First-principles data

Crystal & Space group & System & Theory & Result \\
\hline
Al5CuNi3Ir & P4mm & - & HISS & N(E) within ~0.2 eV of EF 0.225 states/eV per atom \\
B2NP & R3m & under biaxial strain of +0.75% in the (0001) plane & SOGGA & N(E) within ~0.2 eV of EF 0.024 states/eV per atom; strain-induced change in total energy 1.367 meV per atom; mean in-plane normal stress in the tension-positive convention 3.687 GPa \\
Mo2Ag2Cu & I4mm & +0.8% uniaxial strain along [001] & HISS & N(E) within ~0.2 eV of EF 0.557 states/eV per atom; strain-induced change in total energy 0.477 meV per atom; uniaxial stress σ (positive in tension) 1.094 GPa \\
Bi2FeNb6 & P-62m & (11-20) biaxial strain, ε∥ = -4.5%, ε⊥ = 0 & HSE06 & N(E) within ~0.2 eV of EF 0.500 states/eV per atom \\
Pb3Au2 & P6_3/mmc & under biaxial strain of -0.5% in the (0001) plane & LAK & N(E) within ~0.2 eV of EF 0.468 states/eV per atom \\
ZrSeTe & P63mc & - & BEEF-vdW & N(E) within ~0.2 eV of EF 0.257 states/eV per atom \\
Mn2GdSi2 & I4/mmm & under biaxial strain of -0.8% in the (001) plane & r2SCAN & N(E) within ~0.2 eV of EF 0.577 states/eV per atom; spin polarisation near the Fermi level -30.85 %; largest local spin magnetic moment μ_spin 6.775 μB; strain-induced change in total energy 1.829 meV per atom; mean in-plane normal stress in the tension-positive convention -2.119 GPa \\
Rh3Mn2In & P4/mmm & -0.8% [001] uniaxial strain & LAK & N(E) within ~0.2 eV of EF 0.620 states/eV per atom; spin polarisation near the Fermi level 39.54 %; largest local spin magnetic moment μ_spin 3.998 μB; strain-induced change in total energy 0.619 meV per atom; uniaxial stress σ (positive in tension) -1.368 GPa \\